DFT results

[r2SCAN] Ag₄Au₅Ga [No. 2]: modulus of rigidity = 18.3 GPa, tensile modulus = 52.4 GPa, Poisson's ratio = 0.43, density = 14.3 g/cm^3, bulk modulus = 123 GPa, universal elastic anisotropy index = 2.8
[r²SCAN+rVV10] C14H17NO6S [P-1]: formation energy from the elements = -0.36 eV/atom
[HSE06 + SOC] interface of InP with In₀.₈₁₂₅Al₀.₁₂₅Ga₀.₀₆₂₅P, strained to InP (001): barrier height for electrons going from InP to In₀.₈₁₂₅Al₀.₁₂₅Ga₀.₀₆₂₅P = 0.172 eV, barrier height for holes going from InP to In₀.₈₁₂₅Al₀.₁₂₅Ga₀.₀₆₂₅P = 0.002 eV, calculated band gap of InP = 1.384 eV, calculated band gap of In₀.₈₁₂₅Al₀.₁₂₅Ga₀.₀₆₂₅P = 1.558 eV
[r²SCAN+rVV10] K5OBr2Cl [Immm]: electron DOS mass mde = 0.44 m_e, effective conduction band density of states (300 K) = 7.2e+18 cm⁻³, gap to the next-higher conduction band = 1.83 eV, mh* = 1.8 m_e, valence band DOS mass = 7.0 m_e, effective density of states in the valence band at 300 K = 4.6e+20 cm⁻³
[r²SCAN shifted to the HSE06 gap + SOC] KBiGeS₃ [No. 11]: calculated absorption onset energy minus bandgap = 0.20 eV, photon energy at which the direct absorption coefficient reaches 10 μm⁻¹ = 2.08 eV, α_direct at λ = 589 nm = 11 per μm, ideal PCE at 0.5 μm absorber thickness (direct transitions only) = 26.4 %
[r2SCAN] La₃NiRu [No. 59]: slope of ln(magnetic moment) vs. ln(volume) = 1.75, bulk modulus = 41.6 GPa
[a dielectric-dependent hybrid + SOC] AgTa0.75Sb0.25O3/Ca0.5Pb0.5TiO3 on SrTiO3(001) (remark: this method failed a lab check: barrier for electrons): barrier height for electrons going from AgTa₀.₇₅Sb₀.₂₅O₃ to Ca₀.₅Pb₀.₅TiO₃ = -0.211 eV
[PET-OMat-S (machine-learned potential)] ReMoB₂ [No. 38]: wavenumber of the lowest-lying optical phonon at the Brillouin zone centre (negative if imaginary) = 157.7 1/cm
[PET-OMAD-S+D3(BJ) (machine-learned potential)] WOCl₄ [No. 2]: wavenumber of the lowest-lying optical phonon at the Brillouin zone centre (negative if imaginary) = 39.40 1/cm
[r²SCAN+rVV10 with HSE06 band edges] SrCa₂P₂ [No. 164], O substituting for P: zero-phonon line energy E_ZPL for capture of a hole by the defect with charge 0 = 1.81 eV, relaxation energy E_rel (hole capture, initial charge 0) = 0.65 eV, mean phonon energy Eph for capture of a hole by the 0 charge state = 30 meV, Huang–Rhys factor S (lower bound, hole capture, q = 0) = 21.8, classical barrier height Eb for nonradiative h⁺ capture at q = 0 = 0.52 eV, emission maximum assuming radiative hole capture by a center of charge 0 = 1.16 eV
[r2SCAN] MnNi₃S₄ [No. 215], biaxial ε∥ = -0.75%, (110) plane (remark: without LO-TO splitting): highest Γ-point phonon frequency = 437 1/cm
[r²SCAN+rVV10] CaSO₄·2H₂O [No. 15]: average on-site force constant of Ca = 136 N/m, average on-site force constant of H = 272 N/m, average on-site force constant of S = 1252 N/m, average on-site force constant of O = 432 N/m
[SG4] ordered Cs₁.₅Rb₀.₅NaAs [No. 156] (remark: doubtful: the gap is so narrow that the bands may be inverted): hole effective mass (harmonic mean over directions) = 2.318 m_e
[r²SCAN+U+rVV10] CoBr2·4H2O [P21/c]: formation energy from the elements = -1.02 eV/atom
[r²SCAN+rVV10] WMoTeSeS2 [P3m1]: volume = 20.4 Å³/atom
[r²SCAN with HSE06 band edges] zircon-type ZrSiO₄, H interstitial: (+1/−1) defect level above the top of the valence band = 4.63 eV, (+1/−1) defect level below the bottom of the conduction band = 1.82 eV